At the r2SCAN+rVV10 level, ScPSe<sub>2</sub>S<sub>2</sub> [P-1, triclinic] shows a bulk over shear modulus of 1.64, a longitudinal sound speed of 3.52 km/s, a transverse sound speed of 2.04 km/s, a mean sound speed of 2.26 km/s, a Debye temperature of 235 K and a minimum lattice thermal conductivity of 0.51 W/(m K). At the DFT-HSE06 level, Y<sub>2</sub>O<sub>2</sub>(O<sub>2</sub>) [C2/m, monoclinic] shows a calculated least direct gap of 5.96 eV. At the MACE-MPA-0 (machine-learned potential) level, Nb<sub>2</sub>CoAl<sub>3</sub> [Cmmm, orthorhombic] shows a lowest optical phonon at the zone centre (negative if imaginary) of 96.19 cm⁻¹. According to DFT-r2SCAN, F on O's site next to interstitial O in β-Ga2O3 [C2/m] (remark: the host may rearrange around F_O–O_i(+2); the host may rearrange around F_O–O_i(+1)) has a transition level above valence band (+2/+1) of 0.25 eV. According to DFT-r2SCAN, MgP<sub>2</sub> [Pna2<sub>1</sub>, orthorhombic] has a rms displacement at 298 K (Mg, a) of 0.108 Å, a rms displacement at 298 K (Mg, b) of 0.109 Å, a rms displacement at 298 K (Mg, c) of 0.112 Å, a rms displacement at 298 K (P, a) of 0.103 Å, a rms displacement at 298 K (P, b) of 0.100 Å and a rms displacement at 298 K (P, c) of 0.102 Å. At the r2SCAN+U level, the (1-12) surface of Na4FeO4 [P-1] (ending in O (out of Na4O4) over Na (out of Na2FeO2), NaFeO2 (out of Na2FeO2), Na4O3 (out of Na4O4) and Na2FeO2) shows a filled surface states above valence top of 0.39 eV, an empty surface states below conduction bottom of 0.17 eV and a tensile surface stress averaged over directions of 0.3 N/m. At the r2SCAN+rVV10 level, Fm-3m Cu(110) on Fm-3m SrO(100), fit 2 shows a shortest distance across of 2.09 Å and an interface dipole of 3.11 eV. According to r2SCAN+rVV10, I4/m XeIF7(001) on Ia-3 Lu2O3(100) has a work of separation of 1.21 J/m², a shortest distance across of 2.09 Å and an interface dipole of 2.53 eV. At the r2SCAN with hybrid band edges level, amorphous B0.6Tm0.4O1.5 on 4H-SiC (remark: a learned potential made the glass; 4f levels left out) shows a hole barrier of 2.876 eV. At the r2SCAN+rVV10 level, Ge4Se3S [Pm] shows a density of 5.05 g/cm³, an energy above competing phases of 31 meV/atom and a cohesive energy of 3.65 eV/atom. At the r2SCAN+rVV10 level, WOBr<sub>4</sub> [I4, tetragonal] shows an electron mass (in the ab plane) of 0.92 m_e and an electron mass (along c) of 5.7 m_e. At the r2SCAN with HSE06 band edges level, a sulfur antisite on the selenium site (S<sub>Se</sub>) in Cu<sub>6</sub>Zn<sub>3</sub>Sn<sub>3</sub>Se<sub>4</sub>S<sub>8</sub> [Cm, monoclinic] (2a site at x = 0.22, y = 0, z = 0.42, growth conditions giving the lowest defect formation energy) shows a formation energy with Fermi level in mid gap of -0.03 eV.